Calculated properties

Carbon incorporated on the oxygen site in a-Y–O (40 at.% Y and 60 at.% O) (site average) was studied in r2SCAN meta-GGA (remark: the same calculation in HSE06 failed its lab check; a learned potential made the glass), where its (+2/+1) CTL above the VBM equals 2.09 eV, its (+1/0) CTL above the VBM equals 2.66 eV, its (0/-1) CTL above the VBM equals 2.60 eV, its (-1/-2) CTL above the VBM equals 2.90 eV, its (+2/0) CTL above the VBM equals 2.38 eV and its (+1/-1) CTL above the VBM equals 2.63 eV.
A vacancy on the tellurium sublattice in AgHg₂AlTe₄ (space group I4̄2m) was studied in r²SCAN+rVV10 with HSE06 band edges, where its (+2/0) CTL above the VBM equals 0.18 eV and its (+2/0) CTL below the CBM equals 0.79 eV.
Tellurium on the zinc site in ZnBe₃Te₄ (space group P4̄3m) was studied in HSE06 hybrid DFT (remark: further charges may be stable), where its (+2/+1) CTL above the VBM equals 0.37 eV, its (+2/+1) CTL below the CBM equals 2.34 eV, its (+1/0) CTL above the VBM equals 0.69 eV, its (+1/0) CTL below the CBM equals 2.03 eV, its (0/-2) CTL above the VBM equals 1.75 eV and its (0/-2) CTL below the CBM equals 0.96 eV.
Within r2SCAN meta-GGA, F on O's site next to N on O's site in ZrSiO4 (space group I41/amd) is found to have a (+2/+1) CTL above the VBM of 0.11 eV and a (+1/0) CTL above the VBM of 1.30 eV.